Calculated properties

Crystal & Space group & System & Theory & Electronic heat capacity coefficient γ [mJ/(mol K²)] \\
\hline
trigonal FeV$_{2}$ & P-3m1, No. 164 & at 2.5 GPa & PBEsol+DMFT & 4.620 \\
hexagonal GaTi$_{2}$ & P-62m, No. 189 & - & PBEsol+DMFT & 5.952 \\
orthorhombic Ni$_{4}$PtCo$_{2}$ & Imm2, No. 44 & - & PBEsol+DMFT & 134.68 \\
MgCo4Ga3 & R-3m & - & PBEsol+DMFT & 8.816 \\
monoclinic Pt$_{3}$ZnTi$_{8}$ & C2/m, No. 12 & - & PBEsol+DMFT & 23.27 \\
trigonal Al$_{2}$Fe$_{3}$Si & P-3m1, No. 164 & - & PBEsol+DMFT & 21.618 \\
orthorhombic ordered Hf$_{0.5}$Zr$_{0.5}$Ni$_{2}$Si$_{2}$ & Cmmm, No. 65 & 1:1 superlattice & PBEsol+DMFT & 6.620 \\
Ni2PtSe6 & R-3 & - & PBEsol+DMFT & 11.403 \\
rhombohedral Ni$_{3}$PtBa$_{2}$ & R-3m, No. 166 & - & PBEsol+DMFT & 9.588 \\
BaRh2GeP & I4mm & - & PBEsol+DMFT & 5.120 \\
ordered Hf$_{0.75}$Ti$_{0.25}$P & - & film, in (11-20) orientation,, ~7 Å thick, outermost P replaced by As & PBEsol+DMFT & 3.130 \\
cubic VCuO$_{3}$ & Im-3, No. 204 & (111) biaxial strain, ε = -0.8% & PBEsol+DMFT & 25.920 \\